DFT-r2SCAN predicts that Rh2PdCu9 [P4/mmm] has a ρ × λ (worst axis) of 8.94 ×10⁻¹⁶ Ω m².
DFT-r2SCAN predicts that Sc6CoBi2 [P-62m] has a ρ × λ (worst axis) of 53.5 ×10⁻¹⁶ Ω m² and a transport spin polarisation of 56 %.